formula & space group & system & functional & remark & result \\
\hline
orthorhombic calcium zirconate & Pnma, #62 & V$_{O}$, site 4c at 0.46 0.25 0.61, in the growth that favours it most & r2SCAN with HSE06 band edges & further charges may be stable & defect formation energy at the valence band maximum (q = +2) -6.79 eV; defect formation energy at the valence band maximum (q = +1) -3.10 eV; defect formation energy at the valence band maximum (q = 0) 1.51 eV \\
ordered Si$_{0.5}$Ge$_{0.2}$Sn$_{0.3}$ & Imm2, #44 & - & PET-MAD-S 1.6 (machine-learned potential) & - & bulk elastic modulus 66 GPa \\
HoCuS$_{2}$ & Pnma, #62 & F$_{S}$, site 4c at 0.3 0.25 0.26, in the growth that favours it most & r2SCAN with HSE06 band edges & - & defect formation energy at the valence band maximum (q = +1) 0.26 eV; defect formation energy at the valence band maximum (q = 0) 2.76 eV; defect formation energy at the valence band maximum (q = -1) 4.88 eV \\
AgScSi$_{2}$O$_{6}$ & C2/c, #15 & at 300 K & r2SCAN & - & upper cut-off frequency enclosing 50% of the integrated spectral thermal conductivity κ(ω) 127 cm⁻¹; upper cut-off frequency enclosing 90% of the integrated spectral thermal conductivity κ(ω) 463 cm⁻¹ \\